Task: estimate the r2SCAN+U+rVV10 result for KSrFe2I8 (P1).
Answer: mean Bader effective charge QB of K 0.85 e, mean Bader effective charge QB of Sr 1.56 e, mean Bader effective charge QB of Fe 1.04 e and mean Bader effective charge QB of I -0.56 e

Task: estimate the r2SCAN + spin-orbit coupling result for β-HgS (F-43m) (remark: The undoped crystal's own electrons and holes change the coefficient by 10 μV/K or more up to 10¹⁹ per cm³ at 300 K, up to 10²⁰ at 600 K and up to 10²⁰ at 900 K, and the second set's often at heavier doping and lower temperature too. Those values, of which some even have their sign reversed, hang on the gap, and on giving electrons and holes the same relaxation time. r2SCAN usually makes a gap too narrow. HSE06 gives these bands a gap of 0.37 eV).
Answer: intrinsic S at room temperature (DOS scattering model) -98 μV/K, intrinsic S at T = 600 K (DOS scattering model) -61 μV/K and intrinsic S at T = 900 K (DOS scattering model) -48 μV/K

Q: What does r2SCAN give for InNbSeS (P3m1)?
A: The E_f is -0.9 eV per atom.

Task: estimate the r2SCAN+U+rVV10 result for trigonal Cl6 Cr1 Rb1 Sr1 (P-31c, trigonal).
Answer: effective density of states in the valence band at room temperature 8.8e+20 per cm³, separation of the two highest valence bands in the VBM spin channel 0.00 eV and energy spacing ΔE between the α- and β-spin valence-band tops 0.20 eV

Task: estimate the HSE06 result for cubic Cs1 Rb1 S1 Zn1 (F-43m, cubic).
Answer: computed band gap 2.5 eV

Q: What does PBEsol give for trigonal Bi1 La3 Se2 (P-3m1, trigonal) (P = 0.5 GPa)?
A: The mean atomic volume is 30 Å^3/atom.

Task: estimate the r2SCAN result for Ta6AlSi (Pm-3).
Answer: mean atomic volume 17 Å^3/atom

Task: estimate the r2SCAN result for cubic Al1 Cu1 Rh1 Zr1 (F-43m, cubic).
Answer: bare plasma frequency ωpl 4.28 eV, rms band velocity at the Fermi level 4.13 ×10⁵ m/s and interconnect figure of merit ρλ 11.2 ×10⁻¹⁶ Ω m²

Task: estimate the r2SCAN+rVV10 with HSE06 band edges result for Te vacancy in AgBi3Te5 (C2/m) (site 4i at 0.34 0 0.76) (remark: further charges may be stable).
Answer: ZPL position for hole capture by a center of charge +1 0.35 eV, relaxation energy E_rel (hole capture, initial charge +1) 0.22 eV, avg. phonon energy (h⁺ capture at q = +1) 10 meV, Huang–Rhys factor (lower bound) for hole capture in the +1 charge state 22.1 and classical activation energy for non-radiative capture of a hole by the defect with charge +1 0.02 eV

Q: What does r2SCAN give for monoclinic Ru2 Y5 (C2/c, monoclinic)?
A: The average volume of yttrium atoms by Bader partitioning is 20.7 Å³ and the average volume of ruthenium atoms by Bader partitioning is 39.4 Å³.

Task: estimate the r2SCAN with HSE06 band edges result for ZnTe(110) covered by MoAl5 (remark: this method failed its lab check).
Answer: Ec − EF at the interface 1.14 eV and EF − Ev at the interface 0.82 eV

Task: estimate the r2SCAN+rVV10, against HSE06's band edges result for Co substituting for Ga in tetragonal Ag1 Ga1 Mg2 Te4 (I-42m, tetragonal).
Answer: acceptor transition level relative to the valence band maximum 0.56 eV and energy separation between the deepest defect level and the nearest band edge 0.56 eV